{"compound": "Cu3Au-type MnNi3", "method": "r²SCAN+rVV10", "total spin moment [μB/formula unit]": 5.51}
{"compound": "SrPrMn2As2N", "space_group": "I4mm", "method": "r2SCAN", "remark": "4f moments left out", "total spin moment [μB per formula unit]": 0.00}
{"compound": "CaAlH", "space_group": "P4/nmm", "method": "r2SCAN", "magnetic moment [μB per formula unit]": 0.00}
{"compound": "thorium nitride chloride", "space_group": "P4/nmm", "method": "r2SCAN", "net moment per formula unit [μB]": 0.00}
{"compound": "Pd4Ge", "space_group": "P-1", "method": "r2SCAN", "net moment [μB/formula unit]": 0.00}
{"compound": "CaNb2N2", "space_group": "P-3m1", "method": "r2SCAN", "total spin moment [μB/formula unit]": 0.00}
{"compound": "Zr2NiGe", "space_group": "P21/m", "method": "r2SCAN", "M_tot per f.u. [μB]": 0.00}
{"compound": "ZrNi7", "space_group": "P-6m2", "method": "HSE06", "remark": "doubtful: the cell isn't fully relaxed; another spin order may be lower", "magnetic moment [μB/formula unit]": 3.45}
{"compound": "Co3Ge4", "space_group": "C2/m", "method": "r2SCAN", "magnetic moment per formula unit [μB]": 0.00}
{"compound": "Mn3Ni2", "space_group": "P4/mmm", "method": "OFR2", "remark": "doubtful", "total spin moment [μB/formula unit]": 9.61}
{"compound": "Sm3Lu3MoTe2", "space_group": "P-62m", "method": "r2SCAN", "remark": "4f moments left out", "magnetic moment [μB per formula unit]": 0.00}
{"compound": "Lu3AlO6", "space_group": "R-3", "method": "r2SCAN", "total magnetic moment [μB per formula unit]": 0.00}